Calculated properties

According to r2SCAN, tetragonal Ba-Sn compound Ba3Sn4 in P42/mnm, tetragonal has an energy above the convex hull of 7 meV per atom, an atomisation energy per atom of 3.51 eV atom⁻¹, a mass per unit volume of 5.56 g/cc and a ΔEf with SOC of -0.777 eV atom⁻¹. According to LDA, tetragonal silver tungsten sulfide Ag2WS4 in I-42m, tetragonal (remark: without LO-TO splitting) has a highest optical phonon frequency at Γ of 450 1/cm. According to r²SCAN + spin-orbit coupling, conduction electrons in tetragonal lanthanum gallium chloride La3Ga4Cl in I4/mcm, tetragonal (remark: The undoped crystal's own electrons and holes change the coefficient by 10 μV/K or more up to 10²¹ per cm³ at 300 K, up to 10²¹ at 600 K and up to 10²¹ at 900 K, and the second set's often at heavier doping and lower temperature too. Those values, of which some even have their sign reversed, hang on the overlap, and on giving electrons and holes the same relaxation time. r2SCAN can close a real gap. HSE06 gives these bands no gap) has an absolute Seebeck coefficient S(T = 300 K) at doping level N = 1e+18 cm⁻³ of -4 uV/K, an absolute Seebeck coefficient S(T = 300 K) at doping level N = 1e+19 cm⁻³ of -4 uV/K, an absolute Seebeck coefficient S(T = 300 K) at doping level N = 1e+20 cm⁻³ of -3 uV/K and an absolute Seebeck coefficient S(T = 300 K) at doping level N = 1e+21 cm⁻³ of 0 uV/K. According to r2SCAN, tetragonal strontium calcium titanium oxide SrCa2Ti2O7 in I4/mmm, tetragonal has a me* (∥ ab) of 0.44 m_0. According to r2SCAN, tetragonal Hf-Zr-Pd compound Hf2ZrPd9 in P4/mmm, tetragonal has an avg. Bader charge (Hf) of 1.85 e, an avg. Bader charge (Zr) of 1.81 e and an avg. Bader charge (Pd) of -0.61 e. According to r²SCAN+rVV10, rhombohedral platinum telluride PtTe2 in R-3m, rhombohedral has a hyperbolic bandwidth of 0.00 eV and an interband ε2 averaged over 800–2500 nm of 15. At the r2SCAN level, YPd2Cu in I4/mmm shows a reflectance trough wavelength of 610 nm and a R_min at the reflectivity dip of 46 %. At the r2SCAN level, monoclinic calcium yttrium hafnium phosphide CaY2HfP4 in P2/m, monoclinic shows a ΔEf of -1.6 eV atom⁻¹.